Crystal  Symmetry  System  experimental value  Method  Remark  Result
La4GeAs2S  P2/m  -  -  r2SCAN+rVV10  -  free-carrier plasma energy without interband screening 1.56 eV; lowest bare plasma energy over all polarisations 1.35 eV; lowest bulk plasmon energy 10.92 eV; solar absorptance of an opaque sample 65 %; daylight transmittance of a 10 nm film 50 %; bandwidth of hyperbolic dispersion 0.00 eV
ZrTiVO6  P2_12_12_1, no. 19  -  -  r2SCAN+U  -  volume 10 Å³/atom
Sc2Pt9Sb  P4/mmm, no. 123  -  -  r2SCAN meta-GGA  -  shear modulus μ 75.7 GPa; elastic modulus (E) 203 GPa; Poisson's ratio 0.34; theoretical density 17 g cm⁻³; bulk modulus 215 GPa; universal elastic anisotropy index 0.21
Cs2ZnSn3Se8  P2_12_12_1, no. 19  at the r2SCAN+rVV10 geometry  band gap 2.12 eV (orthorhombic)  TASK  -  calculated electronic band gap 2.1 eV
Pt2Cu5B  Pbam, no. 55  -  -  r2SCAN meta-GGA  -  free-carrier plasma energy without interband screening 6.00 eV; lowest bare plasma energy over all polarisations 5.41 eV; plasmonic quality factor −ε1/ε2 at 633 nm 0.33; solar absorptance of an opaque sample 32 %; daylight transmittance of a 10 nm film 27 %; bandwidth of hyperbolic dispersion 0.00 eV
PtCd2  Fm-3m  -  -  HISS  doubtful  density of electronic states g(E) within roughly 0.4 eV on either side of the Fermi level 0.291 states/eV per atom
Mg6GaSi  Amm2, no. 38  -  -  r2SCAN meta-GGA  -  Fermi-level DOS projected onto Ga 4s orbitals (per eV per Ga atom) 0.042; Fermi-level DOS projected onto Ga 4p orbitals (per eV per Ga atom) 0.82; Fermi-level DOS projected onto Si 3p orbitals (per eV per Si atom) 0.55
BaFe2(P2O7)2  C2/c, no. 15  -  -  r2SCAN+U  -  net spin moment 0.0 μB per atom
V3Mo2Fe  P4/mmm, no. 123  -  -  r2SCAN meta-GGA  -  DOS(EF) 0.48 per eV per atom
LiPd2Ag3  Cmmm  -  -  r2SCAN+rVV10  -  net spin moment 0.0 μB per atom
SrFe2In9  P6/mmm, no. 191  -  -  r2SCAN meta-GGA  -  net spin moment 0.0 μB per atom
ScCo5  P6/mmm, no. 191  -  -  r2SCAN meta-GGA  -  Js 1.18 T